Compound  Space group  Functional  Layer exfoliation energy [meV Å⁻²]  E_exfoliation [meV/atom]  Depth of the monolayer valence band maximum below the vacuum level [eV]  Monolayer electron affinity χ [eV]
RbH2SeI  Pmma, orthorhombic  r²SCAN+rVV10  13.0  69  5.47  1.28